DFT results

Sr2Ni2BN3 (P4/mmm); DFT (r2SCAN); unit cell volume: 126.4 Å³; number of formula units Z: 1
Cs2TlCdGaTe4 (P212121); hybrid DFT (HSE06); cell volume (36 atoms): 1493 Å³
BaCdIn3 (I-4m2); hybrid DFT (HSE06); volume of the unit cell: 296.0 Å³; number of formula units Z: 2
SrHgF₄ (P4/mmm); SevenNet-0 (machine-learned potential); unit cell volume (6 atoms): 95.84 Å³
LaAlSe₂ (P2₁); DFT (r2SCAN); unit cell volume: 201.6 Å³; number of formula units Z: 2; volume per atom: 25.20 Å³
AlCrF₆ (Imma); DFT (r2SCAN); conventional cell volume (Z = 4): 484.5 Å³; volume per atom: 15.14 Å³
NaGdAu₁₄Se₁₆ (C2/m); r²SCAN+rVV10; cell volume (64 atoms): 1522 Å³
MoFe6Al (P4/mmm); DFT (r2SCAN); cell volume V (Z = 1): 98.96 Å³; volume per atom: 12.37 Å³
HfMoN₂ (P312); PET-OMat-S (machine-learned potential); unit cell volume: 132.5 Å³; number of atoms in the cell: 12
Y2Cu2Zn (Immm); DFT (r2SCAN); volume of the conventional unit cell: 195.5 Å³; number of atoms in the cell: 10; volume per atom: 19.55 Å³
SrRh2Sn2 (Fmmm); DFT (PBEsol); unit cell volume (Z = 4): 442.2 Å³
In₂GaSb₃ (Imm2); DFT (r2SCAN); volume of the unit cell (Z = 2): 396.0 Å³
brookite (titanium(IV) oxide); PET-OMAD-S+D3(BJ) (machine-learned potential); unit-cell volume (Z = 8): 251.1 Å³
Cu2ZnSnS4 (I-42m); DFT (r2SCAN); cell volume V (16 atoms): 317.0 Å³
SnGe (P63/mmc); DFT (PBEsol); unit cell volume: 228.6 Å³; number of atoms in the cell: 8
InAl₂P₂Sb (Imm2); DFT (PBEsol); volume of the unit cell: 295.5 Å³; number of formula units Z: 2